DFT results

CeB4 (P4/mbm)
functional: AM05
μ_spin(Ce): 0.00 μB

CeAl2 (Fd-3m)
functional: RPBE
μ_spin(Ce): 0.80 μB
observed: ordered moment 0.53 μB (for Ce)

CeB6 (Pm-3m)
functional: PBE
μ_spin(Ce): 0.71 μB
observed: ordered moment 0.7 μB (CaB6 type, for Ce, 1.3 K)